Computed values

According to r²SCAN, Ga2Al2SiO8 (C2/m) has a volume of the unit cell of 256.4 Å³ and a number of atoms in the cell of 26.
At the r²SCAN level, MgTaN2 (P63/mmc) shows a volume of the unit cell of 165.9 Å³ and a number of atoms in the cell of 16.
At the r²SCAN level, Ga4Se3STe2 (Cm) shows a volume of the unit cell (20 atoms) of 566.1 Å³.
According to r²SCAN, TaRuGe (Ima2) has a volume of the unit cell (Z = 12) of 548.6 Å³ and a volume per atom of 15.24 Å³.
According to r2SCAN+U, CaTiW(PO4)3 (Cc) has a volume of the unit cell (72 atoms) of 961.2 Å³.
At the r2SCAN+rVV10 level, Rb5CuSb2 (R-3m) shows a volume of the unit cell (hexagonal axes, 24 atoms) of 935.5 Å³.
According to MACE-MPA-0 (machine-learned potential), Ti4CoSi (I422) has a volume of the unit cell (Z = 2) of 179.4 Å³ and a volume per atom of 14.95 Å³.
According to SCAN, YB2C2 (P4/mbm) has a volume of the unit cell (Z = 2) of 101.6 Å³.
According to PET-OMat-S (machine-learned potential), Ruddlesden–Popper Sr3Ti2O7 (I4/mmm) has a volume of the unit cell of 318.1 Å³ and a number of formula units Z of 2.
According to r2SCAN+rVV10, lithium tetrabromoaluminate (LiAlBr4) (P-42c) has a volume of the unit cell of 357.6 Å³, a number of formula units Z of 2 and a volume per atom of 29.80 Å³.
According to r2SCAN+rVV10, thallium tellurite (Tl2TeO3) (P-3) has a volume of the unit cell of 249.2 Å³ and a number of formula units Z of 2.
According to HSE06+D3, phenanthrene (C14H10) has a volume of the unit cell of 466.4 Å³ and a number of formula units Z of 2.